Computed values

Zn₃GeTe₂F₆ (C2) by r2SCAN (remark: signs depend on the cell's orientation) => piezoelectric strain tensor component d14 6.7 pC/N, piezoelectric strain tensor component d16 14.7 pC/N, piezoelectric strain tensor component d21 7.2 pC/N, piezoelectric strain tensor component d22 -2.9 pC/N, piezoelectric strain tensor component d23 -1.5 pC/N, piezoelectric strain tensor component d25 -1.0 pC/N
CeRuSn (C2/m) by r2SCAN => ΔHf -0.70 eV/atom
Ta₂Cr₃Ga (R3̄m) by r2SCAN => Im ε_inter at ħω = 0.5 eV 73, Im ε_inter at ħω = 0.75 eV 55, Im ε_inter at ħω = 1 eV 46, Im ε_inter at ħω = 1.25 eV 41, Im ε_inter at ħω = 1.5 eV 35, Im ε_inter at ħω = 2 eV 30
ordered KI₀.₂₅Br₀.₇₅ (Pm3̄m) by r2SCAN+rVV10 shifted to the HSE06 gap => direct absorption onset at α = 10 μm⁻¹ 6.22 eV, absorption coefficient at 589 nm from direct transitions 0.00 per μm, ideal solar cell efficiency for a 0.5 μm thick absorber with direct absorption only 0.0 %
Mg₂FeWO₆ (P2₁/c) by r2SCAN+U => average volume per atom 10.5 Å3/atom
CuBSeS (Cc), Se vacancy by r2SCAN with HSE06 band edges => ZPL of the conduction-band-to-defect transition (initial charge state 0) 1.23 eV, lattice relaxation energy for electron capture by the 0 charge state 0.20 eV, luminescence peak if a centre of charge 0 captures an electron radiatively 1.03 eV, luminescence band width at 300 K for capture of an electron by the defect with charge 0 0.27 eV
lithium hexafluorobismuthate (LiBiF₆) (P312) by HSE06 => electron effective mass 1.04 m0
PtSnS (P213) by r2SCAN => Pt 5d PDOS per atom integrated over occupied states 8.8, band center ε_5d − E_VBM of occupied Pt states -3.35 eV, Sn 5s PDOS per atom integrated over occupied states 1.5, band center ε_5s − E_VBM of occupied Sn states -7.06 eV, Sn 5p PDOS per atom integrated over occupied states 2.3, band center ε_5p − E_VBM of occupied Sn states -3.36 eV
Sn2Zn2S3Se (P3m1) by PET-OMat-S (machine-learned potential) => ΔHf -0.47 eV/atom
Ti2Pd2AlSb (I-42d), C on Sb's site by DD-RSH-CAM => (1+/0) CTL below the CBM 0.56 eV, (0/1-) CTL above the VBM 0.38 eV, (0/1-) CTL below the CBM 0.25 eV
ordered MgSe₀.₅S₀.₅ (P4̄m2) by r2SCAN => crystal density 2.71 g cm⁻³, formation energy ΔEcp relative to the most competing phases 26 meV/atom, cohesive energy of the solid 3.77 eV/atom
NaCeOsH₆ (F4̄3m) by r2SCAN => magnitude of ms(Ce) with SOC 0.94 μB, net spin magnetisation including spin-orbit coupling 0.99 μB per formula unit